DFT-r2SCAN run on La3YMn4Si4 (P4mm) finished: formation energy = -0.6 eV per atom
DFT-r2SCAN run on GeIn2S4 (I-4m2) finished: formation energy = -0.5 eV per atom
DFT-r2SCAN run on ScCoGa3 (Pnma) finished: formation energy = -0.4 eV per atom
DFT-HSE06 run on Mo3WO12 (Cm) finished: formation energy = -1.9 eV per atom
DFT-r2SCAN run on TlSbF4 (C2) finished: formation energy = -2.4 eV per atom
DFT-r2SCAN run on Sr3TcO6 (P21/c) finished: formation energy = -2.6 eV per atom
r²SCAN+rVV10 run on CsNa2AgCl4 (Cmcm) finished: formation energy = -1.8 eV per atom
DFT-r2SCAN run on lithium periodate (P21/c) finished: formation energy = -0.7 eV per atom